{"compound": "hexagonal KO₂Sc", "space_group": "P6₃/mmc", "method": "PET-OMat-S (machine-learned potential)", "average κL at 300 K [W m-1 K-1]": 6.830, "phonon thermal conductivity perpendicular to the c-axis at 300 K [W m-1 K-1]": 7.819, "lattice thermal conductivity κL along c at 300 K [W m-1 K-1]": 4.853, "lattice thermal conductivity (κxx + κyy + κzz)/3 at 300 K with one isotope per element [W m-1 K-1]": 6.867}
{"compound": "tetragonal MgO₃Zn₂", "space_group": "I4̄m2", "system": "-1.5% isotropic strain within the (110) plane", "method": "PET-MAD-S 1.6 (machine-learned potential)", "average κL at 300 K [W m-1 K-1]": 35.45, "phonon thermal conductivity perpendicular to the c-axis at 300 K [W m-1 K-1]": 39.55, "lattice thermal conductivity (κxx + κyy + κzz)/3 at 300 K with one isotope per element [W m-1 K-1]": 38.56}
{"compound": "chalcopyrite AgInSe2", "space_group": "I-42d", "method": "PET-OMat-S (machine-learned potential)", "average κL at 300 K [W m-1 K-1]": 1.439, "phonon thermal conductivity perpendicular to the c-axis at 300 K [W m-1 K-1]": 1.449, "lattice thermal conductivity κL along c at 300 K [W m-1 K-1]": 1.417, "lattice thermal conductivity (κxx + κyy + κzz)/3 at 300 K with one isotope per element [W m-1 K-1]": 1.443, "observed": "thermal conductivity 3 W/(m K) (298 K), thermal conductivity 3 W/(m K) (chalcopyrite, 300 K)"}
{"compound": "tetragonal Cd₃S₂Se", "space_group": "P4̄m2", "method": "PET-OMat-S (machine-learned potential)", "average κL at 300 K [W m-1 K-1]": 8.590, "phonon thermal conductivity perpendicular to the c-axis at 300 K [W m-1 K-1]": 8.732, "lattice thermal conductivity κL along c at 300 K [W m-1 K-1]": 8.307, "lattice thermal conductivity (κxx + κyy + κzz)/3 at 300 K with one isotope per element [W m-1 K-1]": 8.838}
{"compound": "cubic mercuric telluride", "space_group": "F4̄3m", "method": "DFT-PBEsol", "remark": "doubtful", "average κL at 300 K [W m-1 K-1]": 2.280, "lattice thermal conductivity (κxx + κyy + κzz)/3 at 300 K with one isotope per element [W m-1 K-1]": 2.291, "observed": "thermal conductivity 0.02 W/(cm K)"}
{"compound": "cubic Mg₄O₈SiTi", "space_group": "F4̄3m", "method": "PET-OMAD-S (machine-learned potential)", "average κL at 300 K [W m-1 K-1]": 18.83, "lattice thermal conductivity (κxx + κyy + κzz)/3 at 300 K with one isotope per element [W m-1 K-1]": 19.12}
{"compound": "tetragonal Ag₂CdGeS₄", "space_group": "I4̄", "method": "PET-MAD-S 1.6 (machine-learned potential)", "average κL at 300 K [W m-1 K-1]": 0.585, "phonon thermal conductivity perpendicular to the c-axis at 300 K [W m-1 K-1]": 0.597, "lattice thermal conductivity κL along c at 300 K [W m-1 K-1]": 0.561, "lattice thermal conductivity (κxx + κyy + κzz)/3 at 300 K with one isotope per element [W m-1 K-1]": 0.588}
{"compound": "tetragonal AlAs₂Ga₂P", "space_group": "I4̄m2", "system": "at a pressure of 2 GPa", "method": "PET-OMat-S (machine-learned potential)", "average κL at 300 K [W m-1 K-1]": 35.64, "phonon thermal conductivity perpendicular to the c-axis at 300 K [W m-1 K-1]": 39.65, "lattice thermal conductivity (κxx + κyy + κzz)/3 at 300 K with one isotope per element [W m-1 K-1]": 36.41}